First-principles data

Compound  Symmetry  Method  Result
K₂HgBr₂Cl₂  Pbam, #55  r2SCAN+rVV10  hole mass (along c) 1.7 m_e; hole mass (along b) 4.0 m_e; hole mass (along a) 7.6 m_e
TeOF₂  P2₁, #4  r2SCAN meta-GGA  hole mass (along b) 2.0 m_e; hole mass (at 36° from a) 4.0 m_e; hole mass (at 36° from the normal to the ab plane) 7.0 m_e